Simulation summary

FeRu3Si4 (iron ruthenium silicide) (space group #229)
functional: DFT-LDA
mean atomic volume: 12 Å3/atom

RuBaGeO6 (space group #149)
functional: DFT (r2SCAN)
formation enthalpy: -1.8 eV atom⁻¹

Sr-Cu-Au compound SrCuAu11 (space group #12)
functional: DFT (r2SCAN)
principal component of the electric field gradient at the strontium site: 0.47 ×10²¹ V/m²
Sr-site field-gradient asymmetry parameter: 0.66
abs(CQ) for Sr: 3.46 MHz
highest zero-field quadrupole resonance frequency of the Sr nuclei: 0.555 MHz
principal component of the electric field gradient at the copper site: 2.97 ×10²¹ V/m²
Cu-site field-gradient asymmetry parameter: 0.76

Ta-Nb compound Ta4Nb (space group #87)
functional: PBEsol with spin–orbit coupling
phonon energy at which the cumulative resistivity at 77 K reaches 50% of its total: 12 meV

MgK2GeS4 (space group #121)
functional: DFT (r2SCAN)
bulk modulus: 29 GPa

In-Al compound InAl (space group #63)
functional: LAK
calculated band gap: 0.0 eV

Ni4FeS4 (nickel iron sulfide) (space group #121), (101) facet, a half layer of Ni termination above S, Ni, S and NiFe
functional: DFT (r2SCAN)
electron work function: 5.3 eV

ZrSi (zirconium silicide) (space group #65)
functional: DFT (PBEsol)
formation enthalpy: -0.6 eV atom⁻¹
measured: ZrSi (orthorhombic): formation enthalpy = -35.4 kcal/mol

Li3CeU3Se8 (lithium cerium uranium selenide) (space group #166)
functional: hybrid DFT (HSE06)
calculated band gap in one spin channel: 2.72 eV

C20H36Sn2 (space group P-1)
functional: r2SCAN+rVV10
formation energy relative to the convex hull: 126 meV per atom
atomisation energy per atom: 4.30 eV atom⁻¹
crystallographic density Dx: 1.70 g/cc
E_form (SOC): -0.074 eV atom⁻¹

K2TiBr6 (potassium titanium bromide) (space group #87)
functional: LAK
calculated band gap: 1.9 eV

Be2BaSi2O7 (space group #31), oxygen monovacancy (V_O), site 4b at 0.13 0.73 0.86, in the growth that favours it most
functional: r2SCAN with HSE06 band edges
remark: further charges may be stable
defect formation energy with EF halfway between the VBM and CBM: 1.40 eV

VNb2S3Se3 (space group P3m1)
functional: DFT-LDA
magnetic moment: 0.1 Bohr magnetons per atom

chalcopyrite MgGeSb2, magnesium monovacancy (V_Mg), in the growth that favours it most
functional: r2SCAN+rVV10 with HSE06 band edges
remark: further charges may be stable
defect formation energy with EF halfway between the VBM and CBM: 0.91 eV

MnZnSr2O2S2 (space group #156)
functional: DFT (r2SCAN)
r.m.s. amplitude of thermal vibration of Sr along the c-axis at T = 298 K: 0.115 angstrom
Sr RMS displacement ⊥ c at 298 K: 0.088 angstrom
r.m.s. amplitude of thermal vibration of Zn along the c-axis at T = 298 K: 0.093 angstrom
Zn RMS displacement ⊥ c at 298 K: 0.112 angstrom
r.m.s. amplitude of thermal vibration of Mn along the c-axis at T = 298 K: 0.093 angstrom
Mn RMS displacement ⊥ c at 298 K: 0.109 angstrom

K2Te (potassium telluride) (space group #225)
functional: r2SCAN+D3
formation enthalpy: -1.2 eV atom⁻¹

Ru2Ni2Sr2SiGe3 (space group #5)
functional: PET-OMat-S (machine-learned potential)
transverse acoustic velocity vT in polycrystalline form: 2.707 km s⁻¹
θD^el: 337.6 K

K2AgUCl8 (potassium silver uranium chloride) (space group #10)
functional: hybrid DFT (HSE06)
calculated min. direct gap: 2.00 eV

Fm-3m Au(100) on Pnnm FeSe2(101)
functional: r2SCAN+rVV10
shortest nearest-neighbor distance across the interface: 2.50 angstrom
potential step due to the interface dipole: 0.418 eV

C2/c Y2SiO5(11-1) on R-3 CaMgC2O6(10-14)
functional: r2SCAN+rVV10
work of separation per unit area: 1.08 J m⁻²
shortest nearest-neighbor distance across the interface: 2.04 angstrom
potential step due to the interface dipole: -0.30 eV

C4H2O4N2 (space group #14)
functional: r2SCAN+rVV10
hole effective mass at 2° from the normal to the bc plane: 2.9 m_e
hole eff. mass (b direction): 5.6 m_e
hole eff. mass (2° from c): 8.6 m_e

Pd contact on Ga2AsSb(110)
functional: r2SCAN with HSE06 band edges
remark: this method failed a lab check: a barrier's change between two contacts on one III–V crystal; this method failed a lab check: a barrier's change between two nitrides or other such compounds on Si or Ge
barrier height ΦBn: 0.245 eV
barrier height ΦBp: 0.167 eV

CsPO3 (space group #14)
functional: hybrid DFT (HSE06)
calculated min. direct gap: 7.31 eV

amorphous Si0.7Ga0.3O1.13N0.48 on 4H-SiC
functional: dielectric-dependent PBE0
remark: a learned potential made the glass
calculated band-gap energy of the gate insulator: 5.990 eV